Calculated properties

HfSTe (F-43m) by PET-OMAD-S (machine-learned potential) -> unit cell volume (Z = 16) 1277 Å³
Hf3CN2 (I4/mmm) by PBE -> unit cell volume 144.5 Å³, number of atoms in the cell 12, volume per atom 12.05 Å³
HfWO5 (I4mm) by MACE-MPA-0 (machine-learned potential) -> conventional cell volume (14 atoms) 279.5 Å³
ScMoO4F (C2/m) by HSE06 -> conventional cell volume 482.4 Å³, number of atoms in the cell 28, volume per atom 17.23 Å³
Bi2Ga2S3Te3 (R3m) by rev-vdW-DF2 -> conventional cell volume (hexagonal axes) 789.4 Å³, number of atoms in the cell 30
Y2Al4InGaN8 (C2/m) by PBEsol -> volume of the unit cell 335.9 Å³, number of atoms in the cell 32, volume per atom 10.50 Å³
PrCo3Ga2 (P6/mmm) by PBE -> unit cell volume 279.0 Å³, number of atoms in the cell 18
Sr2AgAuBi2 (P-4m2) by HSE06 -> volume of the conventional unit cell 182.9 Å³, number of formula units Z 1
(O2)Bi2F6 (Cmce) by r2SCAN+rVV10 -> unit-cell volume (40 atoms) 604.4 Å³
Fe2Co5Ga (P4/mmm) by r2SCAN -> volume of the unit cell (Z = 1) 91.60 Å³
β-TaNO by PET-MAD-S 1.6 (machine-learned potential) -> conventional cell volume 128.3 Å³, number of formula units Z 4, volume per atom 10.69 Å³
GeSb2Po2Te2 (R-3m) by r2SCAN+D4 -> cell volume (hexagonal axes, 21 atoms) 678.3 Å³, volume per atom 32.30 Å³